Simulation summary

r²SCAN+D4 run on RaSiN₂ (#64) finished: volume of the conventional unit cell (Z = 8) = 512.0 Å³, volume per atom = 16.00 Å³
HSE06 run on Al₄Rh₂O₉ (#194) finished: cell volume V (30 atoms) = 285.9 Å³
r2SCAN run on GdAuZn2 (Fm-3m) finished: conventional cell volume (16 atoms) = 290.4 Å³, volume per atom = 18.15 Å³
PBEsol run on L12 FeNi₃ (#221) finished: unit cell volume = 42.38 Å³, number of formula units Z = 1
rVV10 run on KV₄O₁₀ (#63) finished: unit cell volume = 809.4 Å³, number of atoms in the cell = 60, volume per atom = 13.49 Å³
PBE run on RbK₂Mn₂F₇ (#139) (remark: not the ground state) finished: cell volume (Z = 2) = 401.2 Å³
rMS-RPBEl run on Mg₃BN₃ (#123) finished: unit cell volume = 77.05 Å³, number of formula units Z = 1
PBEsol run on In₄SbPAs₂ (#6) finished: unit cell volume (8 atoms) = 232.4 Å³, volume per atom = 29.05 Å³
PBE run on PtAl (#187) finished: unit-cell volume (2 atoms) = 30.52 Å³
r2SCAN run on Ca₃HgGe (#129) finished: conventional cell volume = 290.6 Å³, number of formula units Z = 2
r²SCAN+rVV10 run on Th₂Se₅ (#60) finished: unit cell volume (28 atoms) = 683.2 Å³
r²SCAN+rVV10 run on MnNiSe₂ (#115) finished: cell volume (Z = 1) = 73.18 Å³